DFT results

compound, symmetry, functional, bulk modulus B [GPa]
La4BiSbAs2, P2/m, r²SCAN+rVV10, 63
Au2ZnAl, P4mm, r²SCAN, 115
YAlSi2, P-3m1, SevenNet-l3i5 (machine-learned potential), 81
CdGaON, Pca21, r²SCAN+rVV10, 152
ordered W0.5Mo0.5SeS, P-3m1, r²SCAN+rVV10, 55
Ca3InV4(PO4)8, Cm, r²SCAN+U, 90
Co3PdGe4, C2/m, r²SCAN, 162
α-cristobalite GaPO4, -, r²SCAN, 19
YF3, P-3c1, r²SCAN, 137
Cu3Nb(PO4)4, Pm, r²SCAN, 47
Ti8AlC4, I4/m, r²SCAN, 154
NiCoV4O12, P1, r²SCAN+U, 67
Ba3MoO6, C2/m, GGA-PBEsol, 98
HoAu2Si2, I4/mmm, r²SCAN, 130
C14H34B18CoOS4, P1, r²SCAN+rVV10, 13
BaSiBr6, Fm-3m, PET-MAD-S 1.6 (machine-learned potential), 22